Computed values

Sn8Bi (I4/mmm, tetragonal)
functional: DFT-r2SCAN
plasma frequency: 9.41 eV
rms Fermi velocity ⟨v_F²⟩^(1/2): 13.4 ×10⁵ m/s
ρλ: 7.81 ×10⁻¹⁶ Ω m²
minimum plasma frequency: 8.95 eV
maximum Drude plasma frequency: 10.26 eV
resistivity × MFP along the best axis: 6.45 ×10⁻¹⁶ Ω m²